DFT results

CaZn2As2 (P-3m1), at 6 GPa by DFT (PBEsol) => frequency of the lowest Γ-point optical mode (negative values denote imaginary frequencies) 75.69 cm⁻¹, isotropic average of the lattice thermal conductivity tensor at room temperature 6.595 W/m·K, κL perpendicular to c at room temperature 7.799 W/m·K, κL,c(300 K) 4.187 W/m·K, directionally averaged lattice thermal conductivity at room temperature without isotope scattering 6.679 W/m·K
Sr6HgRe12O48 (P422) by DFT (r2SCAN) => heat of formation -2.16 eV per atom
α′-Ag3In, -1.5% biaxial strain in the (001) plane, other dimensions held by MACE-MPA-0 (machine-learned potential) (remark: without LO-TO splitting) => maximum zone-center phonon frequency (no LO-TO splitting) 146 cm⁻¹
Zr3Al3C5 (P63/mmc), +2% biaxial strain in the (0001) plane, other dimensions held by DFT (r2SCAN) => DOS within ~0.4 eV of EF 0.090 states/eV per atom, E(ε) − E(0) 15.95 meV/atom, average in-plane normal stress (+ tensile, − compressive) 9.994 GPa
Na2ThS3 (C2/m) by HSEsol => total magnetic moment per atom 0.00 μB/atom
BaPt2Al2 (I4/mmm) by DFT (r2SCAN) => solar-weighted absorptance of a planar surface 33 %, LSPR quality factor −ε′/ε″ (λ = 633 nm) 1.03, reflectance (633 nm) 73 %, light transmittance τv of a layer of thickness 10 nm under daylight illumination 33 %, ΔR between polarizations at 633 nm 10 points
CoMo(OH)6 (P1) by r²SCAN+U+rVV10 => computed bandgap 2.16 eV
ThSiTe (I4/mmm) by DFT (r2SCAN) => total magnetic moment per atom 0.00 μB/atom
Cu4Zn3Ga6 (R3), no spin by DFT (r2SCAN) => heat of formation 0.05 eV per atom
K2IrO3 (Immm) by r²SCAN+rVV10 => heat of formation -1.33 eV per atom
ZrSn2S6 (C2/m) by DFT (r2SCAN) => average volume per atom 24.5 Å³ per atom
CmPS (Pnma) by r²SCAN+rVV10 => crystal density 8.42 g/cm^3, energy relative to competing phases 24 meV/atom, cohesive energy 5.29 eV per atom, electronic DOS g(EF) 0.00 per eV per atom
TaOs3 (Pm-3m) by DFT (PBE) => total magnetic moment per atom 0.00 μB/atom
NbNCl (Pmmn) by r²SCAN+rVV10 => average volume per atom 17.5 Å³ per atom
FeVF8 (C2/m) by r²SCAN+U => heat of formation -2.72 eV per atom
hexagonal Na3Sb (P63/mmc) by PBE+D3 => computed lowest direct bandgap 0.493 eV [experiment: band gap 1.1 eV (hexagonal, n-type photocathode)]
Ba2Sr2As2Te (R-3m) by G0W0 from r²SCAN (with r²SCAN's spin-orbit coupling added) => computed minimum direct band gap (G0W0+SOC) 2.57 eV, computed direct QP gap minus fundamental QP gap (G_0W_0, SOC included) 0.03 eV
titanium trialuminide (Cmmm) by DFT (PBE) => DOS within ~0.2 eV of EF 0.548 states/eV per atom, average vF 4.477 10⁵ m/s
Sr3AlP3 (Cmce), start: r²SCAN by GW (G0W0 from r²SCAN) => computed bandgap 2.16 eV
YNi4Cd (F-43m) by DFT (r2SCAN) => crystal density 8.55 g/cm^3, energy relative to competing phases -33 meV/atom, cohesive energy 4.28 eV per atom, electronic DOS g(EF) 0.49 per eV per atom
Li2HgO2 (Fddd) by hybrid DFT (HSE06) => total magnetic moment per atom 0.00 μB/atom
In2PSb (P-4m2) by DFT (LDA) => average volume per atom 28.6 Å³ per atom
rhombohedral SbI3 (R-3), sheet, 2 layers by SevenNet-0+D3(BJ) (machine-learned potential) => cleavage energy Ecl 0.21 J/m2
D03 TaW3 by DFT (PBE) => bulk elastic modulus 278 GPa
HfRuNiSi2 (I-4m2) by DFT (r2SCAN) => average volume per atom 14.3 Å³ per atom
ZrIBr (P21/m) by HSEsol => heat of formation -1.29 eV per atom
NaAgSe (Pnma) by hybrid DFT (HSE06) => computed bandgap 0.83 eV
TlFeBr3 (Pnma) by r²SCAN+rVV10 => heat of formation -0.82 eV per atom
Ta6NbRu5Cu2 (Pm), Au substituting for Ru (site 3 of 5), 1 in 10 by DFT (PBEsol) => DOS within ~0.4 eV of EF 0.675 states/eV per atom
LiLuPd2 (I4/mmm) by DFT (r2SCAN) => average volume per atom 17.0 Å³ per atom
RbAg3Br4 (Pm-3m) by DFT (PBEsol) => shear modulus (VRH average) 10.16 GPa, Hill-averaged Young's modulus 27.82 GPa, maximum phonon frequency at Γ (simulation cell) 212.8 cm⁻¹, VRH Poisson's ratio 0.369, polycrystalline longitudinal elastic wave velocity vl 2.932 km/s, transverse sound velocity vt of the polycrystalline aggregate 1.335 km/s
MgCdTe2 (P-4m2) by DFT (PBEsol) => frequency of the lowest Γ-point optical mode (negative values denote imaginary frequencies) 41.50 cm⁻¹, isotropic average of the lattice thermal conductivity tensor at room temperature 5.187 W/m·K, κL perpendicular to c at room temperature 5.397 W/m·K, κL,c(300 K) 4.768 W/m·K, directionally averaged lattice thermal conductivity at room temperature without isotope scattering 5.288 W/m·K